First-principles data

At the PBE level, YScN2 in P4/mmm shows a unit-cell volume (Z = 1) of 52.96 Å³. According to PBE, CsTlLuF5 in P-1 has a volume of the unit cell of 328.0 Å³ and a number of atoms in the cell of 16. At the HSE12s level, Ni2AuPb in P4/mmm shows a unit cell volume (Z = 1) of 60.38 Å³. According to r2SCAN, H6Li3Mn in P21/c, no. 14 has a unit cell volume (20 atoms) of 154.8 Å³ and a volume per atom of 7.740 Å³. According to bond-order (force field), Cd3Se2Te in P3m1 has a volume of the conventional unit cell of 177.3 Å³ and a number of atoms in the cell of 6. At the PET-OMAD-S (machine-learned potential) level, Si2CSn in Cm shows a volume of the conventional unit cell of 279.1 Å³ and a number of atoms in the cell of 16. According to r2SCAN, ClHHfO2 in P3m1, no. 156 has a conventional cell volume of 65.15 Å³ and a number of atoms in the cell of 5. According to r2SCAN, AlBiO3 in P4mm, no. 99 has a unit cell volume of 58.96 Å³ and a number of atoms in the cell of 5.